Calculated properties

We ran MS0 on NbTaCs6Po8 (P-43m, no. 215) and found that its cell volume V is 833.9 Å³ and its number of atoms in the cell is 16.

When Ga2NiRu3 (P-3m1, no. 164) is calculated with r2SCAN meta-GGA, the cell volume V (6 atoms) is 78.27 Å³.